PBE run on double perovskite Ba₂InTaO₆ finished: net magnetic moment = 0.00 μB/formula unit
r2SCAN run on TmSbO₄ [No. 2] (remark: 4f moments left out) finished: net magnetic moment = 0.00 μB/formula unit
r²SCAN+rVV10 run on Hg₂ZnTeS₂ [No. 36] finished: net magnetic moment = 0.00 μB/formula unit
r²SCAN+rVV10 run on AgSb₂As [No. 99] finished: net magnetic moment = 0.00 μB/formula unit
r2SCAN run on KZr3C2O2 [R-3m] finished: net magnetic moment = 0.00 μB/formula unit
r2SCAN run on Cs₃MnCu₂F₉ [No. 123] (remark: another spin order may be lower) finished: net magnetic moment = 3.0 μB/formula unit
HSEsol run on Ba₆Co₂NiGe₃ [No. 8] (remark: another spin order may be lower) finished: net magnetic moment = 3.10 μB/formula unit
r²SCAN+U+rVV10 run on RbNi₂GeO₃(AsO₄) [No. 148] finished: net magnetic moment = 0.00 μB/formula unit
r²SCAN+rVV10 run on hexagonal GaTe [No. 194] finished: net magnetic moment = 0.00 μB/formula unit
HSE06 run on Ba₃Sc₂WO₉ [No. 164] finished: net magnetic moment = 0.00 μB/formula unit
r²SCAN+U run on FeTcO₃ [No. 62] finished: net magnetic moment = 0.00 μB/formula unit
r²SCAN+rVV10 run on K2ZnBr4 [P21] finished: net magnetic moment = 0.00 μB/formula unit
r2SCAN run on NaLiS₂O₇ [No. 1] finished: net magnetic moment = 0.00 μB/formula unit
r2SCAN run on Ti₅TaC₄ [No. 12] finished: net magnetic moment = 0.00 μB/formula unit
PBE run on La₂ScFeO₆ [No. 123] (remark: another spin order may be lower) finished: net magnetic moment = 2.27 μB/formula unit
r2SCAN run on Hf₅Ga₂C₃ [No. 166] finished: net magnetic moment = 0.00 μB/formula unit
r²SCANh run on CrO₂ [No. 12] finished: net magnetic moment = 2.00 μB/formula unit
r²SCAN+rVV10 run on TlBi [Pmma] finished: net magnetic moment = 0.00 μB/formula unit
r²SCAN+U+rVV10 run on CoHPO₃·H₂O [No. 62] finished: net magnetic moment = 0.00 μB/formula unit
HLE16 run on RbMgCrBr6 [P312] (remark: another spin order may be lower) finished: net magnetic moment = 3.00 μB/formula unit
r2SCAN run on Fe2Co3Si [Cmmm] finished: net magnetic moment = 10.71 μB/formula unit
r²SCAN+U run on MnO₂ [No. 162] finished: net magnetic moment = 0.00 μB/formula unit
WC run on SrCoNi₃O₈ [No. 166] (remark: another spin order may be lower) finished: net magnetic moment = 0.96 μB/formula unit
r2SCAN run on CrNi₅Zn₄ [No. 123] finished: net magnetic moment = 0.00 μB/formula unit